Compound & Space group & Method & Remark & Result \\
\hline
tetragonal Fe$_5$B$_3$ & No. 140 & r2SCAN & - & total spin moment per formula unit 11.61 μB \\
C14 Laves phase NbFe$_2$ & No. 194 & RPBE & - & net magnetic moment 1.12 μB per formula unit \\
orthorhombic LiAlF$_4$ & No. 44 & r2SCAN & - & net magnetic moment 0.00 μB/formula unit \\
tetragonal ZnBe$_4$S$_5$ & No. 82 & r2SCAN & - & magnetic moment 0.00 μB/formula unit \\
Ba4EuTi2N6 & P-1 & PBE+U & another spin order may be lower & total spin moment per formula unit 6.99 μB \\
monoclinic CuMg$_{24}$Cd$_7$O$_{31}$F & No. 8 & r²SCANh & - & total spin moment 0.00 μB/formula unit \\
tetragonal V$_2$CrCo & No. 123 & r2SCAN & doubtful & total spin moment 1.09 μB/formula unit \\
monoclinic LaNd$_3$Ga$_4$O$_{12}$ & No. 6 & r2SCAN & 4f moments left out & net moment per formula unit 0.00 μB \\
monoclinic W$_2$O$_3$I$_4$ & No. 12 & r²SCAN+D4 & the magnetic order is undecided & total magnetic moment 0.43 μB/formula unit \\
rhombohedral MgZn$_2$Fe$_3$O$_8$ & No. 166 & r²SCAN+U & - & magnetic moment 0.00 μB/formula unit \\
hexagonal Mg$_3$SbN & No. 194 & r2SCAN & the magnetic order is undecided & magnetic moment 0.16 μB per formula unit \\
Bi2Se2S & P3m1 & r²SCAN+D4 & - & net magnetic moment 0.00 μB per formula unit \\